r2SCAN+rVV10 predicts that a film of ZrSiO4 (110) (I41/amd) on Mo (110) (Im-3m) (remark: this method missed its lab check) has a bulk static εr of the film material along the surface normal of 12.5 and a bulk ε∞,zz of the film material (z along the film normal) of 3.83.